DFT (r2SCAN) gives a dilute Zr solute on Nb's site in NbN (space group Fm-3m) (remark: with a chemical potential of -0.69 eV for the replaced atom) a heat of solution ΔH_sol from the pure element of -2.41 eV.
DFT (r2SCAN) gives a dilute Al solute in intermetallic ScMn6Sn6 (space group P6/mmm) (remark: it replaces Sn; with a chemical potential of -0.03 eV for the replaced atom) a heat of solution ΔH_sol from the pure element of -0.26 eV.
DFT (r2SCAN) gives a dilute Mn solute in iron palladium selenide (FePd2Se2) (space group Ibam) (remark: it replaces Pd; with a chemical potential of -0.15 eV for the replaced atom) a heat of solution ΔH_sol from the pure element of -0.81 eV.
DFT (r2SCAN) predicts that a dilute Bi solute in yttrium palladium silicide (Y3Pd2Si3) (space group Cmcm) (remark: it replaces Si; with a chemical potential of -1.31 eV for the replaced atom) has a heat of solution ΔH_sol from the pure element of -0.96 eV.